DFT results

rhombohedral InAl<sub>4</sub>N<sub>2</sub>P<sub>3</sub> (R3m, no. 160)
functional: DFT (PBEsol)
arithmetic mean of the Voigt and Reuss shear moduli: 44.44 GPa
Young's modulus (Voigt–Reuss–Hill average): 116.5 GPa
C11: 162.2 GPa
C12: 73.17 GPa
C13: 59.42 GPa
C33: 221.1 GPa